Simulation summary

## monoclinic Ag2Rb2Se2Te2Zr in C2, neutral rubidium vacancy (V_Rb), 36-atom supercell, referenced to the pure elements
DFT-HSE06 results
remark: doubtful: it includes the strain energy of another functional's geometry
formation energy: 3.16 eV

## CdZn4Se5 in I-4m2, neutral Se vacancy, Se-rich
r2SCAN+rVV10 results
formation energy: 2.96 eV

## rhombohedral ordered W0.5Mo0.5Se2 in R3m, neutral antisite molybdenum on the selenium sublattice (Mo_Se) (site 4 of 4), 24-atom supercell, referenced to the pure elements
rVV10 results
formation energy: 4.71 eV

## YIrO4 in P21/c, neutral O vacancy, O-rich
DFT-r2SCAN results
formation energy: 2.27 eV

## BaCoO2 in P3121, neutral H interstitial, 36-atom cell, from the pure elements
vdW-DF2 results
remark: doubtful: it includes the strain energy of another functional's geometry
formation energy: -0.31 eV

## rhombohedral GaInN4Sc2 in R3m, neutral gallium vacancy (V_Ga), 32-atom supercell, referenced to the pure elements
DFT-r2SCAN results
formation energy: 5.74 eV

## CdZnSe2 in C2, neutral Zn interstitial, 36-atom cell, from the pure elements
DFT-r2SCAN results
formation energy: 2.41 eV

## orthorhombic Cu3Pd13 in Amm2, neutral copper vacancy (V_Cu) (next to 1 Cu and 11 Pd), in the palladium-rich limit, using a cell of 32 atoms
DFT-r2SCAN results
formation energy: 1.25 eV

## tetragonal NbSeSi in P4/nmm, neutral selenium vacancy (V_Se), 48-atom supercell, referenced to the pure elements
r2SCAN+D3(BJ) results
formation energy: 3.19 eV

## orthorhombic AuNbRu in Cmcm, neutral gold vacancy (V_Au), 36-atom supercell, referenced to the pure elements
DFT-r2SCAN results
formation energy: 0.84 eV

## monoclinic AsGa4In3Sb6 in Cm, neutral antisite indium on the antimony sublattice (In_Sb) (site 3 of 6), 42-atom supercell, referenced to the pure elements
SevenNet-0 (machine-learned potential) results
formation energy: 0.69 eV

## Co2TaAl in Fm-3m, neutral Co vacancy, Co-rich
DFT-r2SCAN results
formation energy: 1.83 eV

## cubic N4TiV3 in Pm-3m, neutral nitrogen vacancy (Vac_N), 1b lattice site, (x, y, z) = (0.5, 0.5, 0.5), N-rich chemical potential limit
DFT-r2SCAN results
formation energy: 2.00 eV

## InAl5P2Sb4 in P1, neutral P vacancy (next to 3 Al and 1 In), 36-atom cell, from the pure elements
DFT-r2SCAN results
remark: doubtful
formation energy: 3.23 eV

## tetragonal HfNi4Si2 in P42/mnm, neutral antisite hafnium on the nickel sublattice (Hf_Ni), 28-atom supercell, referenced to the pure elements
optB88-vdW results
remark: doubtful: it includes the strain energy of another functional's geometry
formation energy: 1.25 eV

## monoclinic PtSTe in P21/m, neutral antisite sulfur on the platinum sublattice (S_Pt), 24-atom supercell, referenced to the pure elements
rev-vdW-DF2 results
remark: doubtful: it includes the strain energy of another functional's geometry
formation energy: 1.48 eV